Simulation summary

Cd2ZnS3 (space group Cmc21, orthorhombic)
functional: PBEsol
unit-cell volume (Z = 4): 544.8 Å³